r2SCAN+rVV10 shifted to the HSE06 gap predicts that SiAsS3 (space group C2/m) has a calculated optical absorption onset relative to E_g of 0.21 eV, a direct-transition absorption onset at α = 10 × 10⁴ cm⁻¹ of 2.88 eV, an α_direct at λ = 589 nm of 0.00 per μm and an ideal solar cell efficiency η (thickness L = 0.5 μm, direct absorption) of 10.2 %.